Calculated properties

CuNiYb₂ (Amm2); the free ion's multiplets; effective magnetic moment of the free f ion at 300 K: 4.5 Bohr magnetons
TiEuBO₅ (C2/c); the free ion's multiplets; effective magnetic moment of the free f ion at 300 K: 3.1 Bohr magnetons
zircon-type ytterbium vanadate; the free ion's multiplets; effective magnetic moment of the free f ion at 300 K: 4.5 Bohr magnetons
Eu₂Hf₂O₇ (europium hafnate) (P4̄m2); the free ion's multiplets; effective magnetic moment of the free f ion at 300 K: 3.1 Bohr magnetons